Formula	Space group	Theory	Remark	Result
Mg₃Ni₂PdGa₃	P6̄	LDA	-	density of states within about 0.4 eV of the Fermi level 0.442 states/eV per atom
Ba2ZnWO6	Fm-3m	r2SCAN for the defects, against the other code's G0W0 band edges	-	p-type doping limit above G0W0's valence-band top 1.59 eV; n-type doping limit below G0W0's conduction-band bottom 0.69 eV
Sr2CaMgSe4	P2/m	r2SCAN+rVV10	-	energy above hull 49 meV/atom; cohesive energy 4.44 eV/atom; density 4.33 g/cm³
ZrTaGe2Si2	C2/m	AM05	doubtful: it includes the strain energy of another functional's geometry	energy of formation -0.39 eV/atom